Within r²SCAN + SOC, conduction-band electrons in SrCa<sub>5</sub>S<sub>6</sub> (No. 12) is found to have a Seebeck coefficient at 300 K (doping 1e+18 per cm³) of -502 μV/K, a Seebeck coefficient at 300 K (doping 1e+19 per cm³) of -306 μV/K, a Seebeck coefficient at 300 K (doping 1e+20 per cm³) of -130 μV/K and a Seebeck coefficient at 300 K (doping 1e+21 per cm³) of -30 μV/K.

Conduction-band electrons in Ag<sub>2</sub>In<sub>2</sub>Se<sub>3</sub>S (No. 5) was studied in r²SCAN + SOC (remark: The undoped crystal's own electrons and holes change the coefficient by 10 μV/K or more up to 10¹⁸ per cm³ at 900 K, and the second set's often at heavier doping and lower temperature too. Those values hang on the gap, and on giving electrons and holes the same relaxation time. r2SCAN usually makes a gap too narrow. HSE06 gives these bands a gap of 1.15 eV), where its Seebeck coefficient at 300 K (doping 1e+18 per cm³) equals -208 μV/K, its Seebeck coefficient at 300 K (doping 1e+19 per cm³) equals -71 μV/K and its Seebeck coefficient at 300 K (doping 1e+20 per cm³) equals -23 μV/K.

Conduction-band electrons in Mg<sub>2</sub>Nb<sub>2</sub>O<sub>7</sub> (No. 2) was studied in r²SCAN + SOC (remark: The electrons are so heavy that they may hop rather than move in bands, which the calculation assumes), where its Seebeck coefficient at 300 K (doping 1e+18 per cm³) equals -705 μV/K, its Seebeck coefficient at 300 K (doping 1e+19 per cm³) equals -506 μV/K, its Seebeck coefficient at 300 K (doping 1e+20 per cm³) equals -310 μV/K and its Seebeck coefficient at 300 K (doping 1e+21 per cm³) equals -126 μV/K.

Holes in PdSe2 (C2/c) was studied in r²SCAN + SOC (remark: The undoped crystal's own electrons and holes change the coefficient by 10 μV/K or more up to 10¹⁹ per cm³ at 300 K, up to 10²⁰ at 600 K and up to 10²¹ at 900 K, and the second set's often at heavier doping and lower temperature too. Those values, of which some even have their sign reversed, hang on the gap, and on giving electrons and holes the same relaxation time. r2SCAN usually makes a gap too narrow. HSE06 gives these bands a gap of 0.71 eV), where its Seebeck coefficient at 300 K (doping 1e+18 per cm³) equals -121 μV/K, its Seebeck coefficient at 300 K (doping 1e+19 per cm³) equals 256 μV/K, its Seebeck coefficient at 300 K (doping 1e+20 per cm³) equals 230 μV/K and its Seebeck coefficient at 300 K (doping 1e+21 per cm³) equals 99 μV/K.

Hole-type charge carriers in MgGeP<sub>2</sub> (No. 115) was studied in r²SCAN + SOC (remark: The undoped crystal's own electrons and holes change the coefficient by 10 μV/K or more up to 10¹⁸ per cm³ at 600 K and up to 10¹⁹ at 900 K, and the second set's often at heavier doping and lower temperature too. Those values, of which some even have their sign reversed, hang on the gap, and on giving electrons and holes the same relaxation time. r2SCAN usually makes a gap too narrow. HSE06 gives these bands a gap of 1.01 eV), where its Seebeck coefficient at 300 K (doping 1e+18 per cm³) equals 656 μV/K, its Seebeck coefficient at 300 K (doping 1e+19 per cm³) equals 459 μV/K, its Seebeck coefficient at 300 K (doping 1e+20 per cm³) equals 267 μV/K and its Seebeck coefficient at 300 K (doping 1e+21 per cm³) equals 109 μV/K.

Hole-type charge carriers in SiAs<sub>2</sub>Te<sub>4</sub> (No. 166) was studied in HSE06 + SOC, where its Seebeck coefficient at 300 K (doping 1e+20 per cm³) equals 113 μV/K and its Seebeck coefficient at 300 K (doping 1e+21 per cm³) equals 37 μV/K.

Conduction-band electrons in ScPSe<sub>2</sub>S<sub>2</sub> (No. 2) was studied in r²SCAN + SOC, where its Seebeck coefficient at 300 K (doping 1e+18 per cm³) equals -554 μV/K, its Seebeck coefficient at 300 K (doping 1e+19 per cm³) equals -356 μV/K, its Seebeck coefficient at 300 K (doping 1e+20 per cm³) equals -166 μV/K and its Seebeck coefficient at 300 K (doping 1e+21 per cm³) equals -32 μV/K.

Within r²SCAN + SOC, electrons in 2H-SiC (P63mc) is found to have a Seebeck coefficient at 300 K (doping 1e+18 per cm³) of -423 μV/K, a Seebeck coefficient at 300 K (doping 1e+19 per cm³) of -230 μV/K and a Seebeck coefficient at 300 K (doping 1e+20 per cm³) of -78 μV/K.